Computed values

- orthorhombic Ba2SrBi6Ta6O27 [Immm, #71]: r2SCAN cell volume 1146 Å³, number of formula units Z 2, volume per atom 13.64 Å³
- ZrTiCoNiGe2 [Pm]: HISS cell volume 171.3 Å³, number of formula units Z 2, volume per atom 14.27 Å³
- triclinic Zn3V2O8 [P-1, #2]: Hartree-Fock cell volume (13 atoms) 167.7 Å³, volume per atom 12.90 Å³
- Hg3Be5S7Se [P3m1]: HSE06 cell volume (16 atoms) 296.6 Å³
- trigonal NaLiTa2S4 [P-3m1, #164]: PET-MAD-S 1.6 (machine-learned potential) cell volume 133.7 Å³, number of formula units Z 1
- tetragonal WCr2PtP [P4/mmm, #123]: TM cell volume 77.02 Å³, number of atoms in the cell 5
- tetragonal ThOS [P4/nmm, #129]: revPBE cell volume (6 atoms) 109.0 Å³, volume per atom 18.16 Å³
- Zr5Ge3 [P63/mcm]: r²SCAN-L cell volume 318.1 Å³, number of formula units Z 2, volume per atom 19.88 Å³
- trigonal LaEr2NC2 [P-3m1, #164]: MACE-MPA-0 (machine-learned potential) cell volume 100.4 Å³, number of atoms in the cell 6
- CO2 [P42/mnm]: PET-MAD-S 1.6+D3(BJ) (machine-learned potential) cell volume 85.13 Å³, number of formula units Z 2
- orthorhombic Ti5MoAl2 [Amm2, #38]: r2SCAN cell volume (Z = 2) 260.8 Å³
- monoclinic Au2CuInSn4 [P2/m, #10]: r2SCAN cell volume 186.8 Å³, number of formula units Z 1
- hexagonal Tl3Ga9O2S13 [P-6, #174]: r2SCAN cell volume (Z = 1) 599.4 Å³
- orthorhombic TiMo3 [Cmmm, #65]: PET-OMAD-S (machine-learned potential) cell volume 122.8 Å³, number of formula units Z 2
- trigonal TeP2O6F2 [P-3, #147]: optPBE-vdW cell volume (11 atoms) 160.6 Å³
- PtPdSi2 [Pmc21]: PBE cell volume (8 atoms) 121.7 Å³
- rhombohedral CuAuV2O6 [R3, #146]: MACE-MPA-0 (machine-learned potential) cell volume (hexagonal axes) 370.2 Å³, number of formula units Z 3
- orthorhombic Mo3WIr2Ni2 [Fmm2, #42]: PBEsol cell volume 440.4 Å³, number of formula units Z 4
- hexagonal Rb5AgSe3 [P-62m, #189]: PET-MAD-S 1.6 (machine-learned potential) cell volume (Z = 1) 367.6 Å³
- rhombohedral BaZrN2 [R-3m, #166]: r²SCAN+rVV10 cell volume (hexagonal axes, Z = 3) 189.4 Å³
- SrZnSiSe4 [I222]: r²SCAN+rVV10 cell volume (Z = 2) 362.5 Å³, volume per atom 25.89 Å³
- hexagonal YZrB4 [P6/mmm, #191]: PBEsol cell volume 65.33 Å³, number of formula units Z 1
- orthorhombic SrPdSe2 [Cmcm, #63]: r2SCAN cell volume 420.4 Å³, number of atoms in the cell 16
- InN [P-6m2]: r2SCAN cell volume 26.12 Å³, number of atoms in the cell 2
- hexagonal Ta3SnS6 [P63/mcm, #193]: MACE-MPA-0 (machine-learned potential) cell volume (Z = 2) 432.8 Å³, volume per atom 21.64 Å³
- cubic Cr3Ir [Pm-3n, #223]: r2SCAN cell volume 98.05 Å³, number of atoms in the cell 8, volume per atom 12.26 Å³
- orthorhombic Ga3Al2AsNP3 [C2221, #20]: PET-OMAD-S (machine-learned potential) cell volume 732.4 Å³, number of formula units Z 4
- orthorhombic In3NPAs [Imm2, #44]: PBEsol cell volume (Z = 2) 269.4 Å³
- rhombohedral In2Ga2SbAs3 [R3m, #160]: PBEsol cell volume (hexagonal axes) 645.7 Å³, number of formula units Z 3, volume per atom 26.91 Å³
- KMg6Hf11Cd3ZnB30 [P31m]: r2SCAN cell volume (52 atoms) 667.7 Å³, volume per atom 12.84 Å³
- triclinic SrCa3SiGe [P1, #1]: MACE-MPA-0+D3(BJ) (machine-learned potential) cell volume 664.0 Å³, number of atoms in the cell 24
- BePb2S2Se [P3m1]: PET-OMAD-S (machine-learned potential) cell volume 155.6 Å³, number of atoms in the cell 6